Computed values

Calculations on Mg3Pt3In2 (P63/mcm) with r2SCAN yield a shortest Mg–Pt distance of 2.67 angstrom and a nearest-neighbour spacing d(In–In) of 2.81 angstrom.
With LDA, we obtain for In3GaPSb3 (Pm) a min. optical phonon freq. at Γ (imag. as negative) of 27.69 cm-1.
With r2SCAN, we obtain for LaVN3 (P1) a hole mass mh at 20 degrees from [111] of 0.57 m₀, a hole mass mh at 6 degrees from [1−11] of 1.4 m₀ and a hole mass mh at 23 degrees from [1−1−1] of 2.6 m₀.
Calculations on thallium gallium telluride (I4/mcm) with r²SCAN+rVV10 yield a crystallographic density Dx of 7.14 g/cc, a decomposition energy (negative if stable) of -75 meV atom⁻¹ and a cohesive energy Ec of 3.02 eV per atom.
With PBEsol, we obtain for the (100) surface of SrVCoP2 (I-4m2) (5.7 Å film) a net spin moment of 0.32 μB per atom.
Calculations on Ba2Pd6AgGe (C2/m) with r2SCAN yield an unscreened Drude plasma energy of 3.20 eV, a minimum unscreened ħω_p over polarizations of 2.71 eV, a solar-weighted absorptance of an optically thick sample of 49 %, a visible light transmittance of a 10 nm film of 25 %, a bandwidth of hyperbolic dispersion of 0.00 eV and an avg. Im ε_inter for λ from 800 to 2500 nm of 19.
With r2SCAN, we obtain for ErCo2Ge2 (I4/mmm) a DOS at the Fermi level of 0.47 per eV per atom.
Calculations on Cd4Al6O12Te (I-43m) with r2SCAN (remark: signs depend on the cell's orientation) yield an ionic Pockels tensor component r41^ion of 1.51 pm/V.
Calculations on LiSr3OsO6 (R-3c) with r2SCAN yield an average Bader charge of Li of 0.91 e, an average Bader charge of Sr of 1.59 e, an average Bader charge of Os of 2.23 e and an average Bader charge of O of -1.32 e.
Calculations on Sc3Se5 (P-1) with r²SCAN+rVV10 yield a ΔHf of -1.81 eV per atom.
With HSE06, we obtain for NaF3 (R-3m) a theoretical minimum direct band gap of 4.25 eV.
Calculations on KYbBi (P4/nmm) with r²SCAN+rVV10 yield a theoretical minimum direct band gap of 0.17 eV and a theoretical band gap including spin-orbit coupling of 0.00 eV.